First-principles data

NiLiO2 (space group Pna2_1, No. 33)
functional: r2SCAN+U
net magnetic moment per f.u.: 0.00 μB

Lu2Sn2O7 (space group Fd-3m)
functional: r2SCANh
magnetic moment: 0.00 μB per formula unit

Nb16Ba5O23F2 (space group I4/mmm, No. 139)
functional: r2SCAN
net moment per formula unit: 0.00 μB

TiNd2O2Se3 (space group C222_1, No. 20)
functional: r2SCAN
remark: 4f moments left out
net magnetic moment: 0.00 μB per formula unit